First-principles data

We ran r²SCAN on tetragonal Mn3FeN4 (space group I-42m) and found that its net magnetic moment μ is 0.88 μ_B/atom. We ran r2SCAN with HSE06 band edges on a substitutional I dopant in cubic C (space group Fd-3m) and found that its acceptor ionization energy (−1/0) is 4.60 eV and its (−1/0) charge transition level below the CBM is 0.70 eV. We ran r2SCAN+rVV10 with HSE06 band edges on a Ta2O5(100)/ilmenite-type CaSnO3(0001) stack and found that its valence band lineup (Ta2O5 measured from CaSnO3) is -0.70 eV and its conduction band lineup (Ta2O5 measured from CaSnO3) is -0.82 eV. When orthorhombic LaCuZn2 (space group Cmcm) is calculated with r²SCAN, the unscreened intraband plasma energy is 3.58 eV, the unscreened plasma energy (minimum over polarisation directions) is 3.26 eV, the lowest bulk plasmon energy is 12.57 eV, the localized surface plasmon resonance quality factor −ε_1/ε_2 at 633 nm is 0.13, the solar absorptivity of the opaque material is 37 % and the T_vis of a 10 nm film is 17 %. We ran r2SCAN+rVV10 on the Ta(110)/RbF(100) interface, fit 2 and found that its d_min (film–substrate) is 2.15 Å and its interfacial dipole is 4.87 eV. When triclinic C9H7FO4 (space group P-1) is calculated with r2SCAN+rVV10, the electron effective mass at 2° from the a axis is 2.2 m₀, the conduction-band effective mass 3° off the ac-plane normal is 14 m₀ and the m_e* at 9° from the ab-plane normal is 49 m₀. We ran r²SCAN on orthorhombic AgZn5Al2 (space group Pbam) and found that its hyperbolic window width is 0.00 eV and its average interband contribution to Im(ε) in the 800–2500 nm range is 43. When orthorhombic ScCuZn2 (space group Cmcm) is calculated with r²SCAN, the heat of formation is -0.32 eV per atom.